{"compound": "Pd3PtIn", "space_group": "P-1", "method": "DFT (r2SCAN)", "ρλ along the worst axis [×10⁻¹⁶ Ω m²]": 16.7}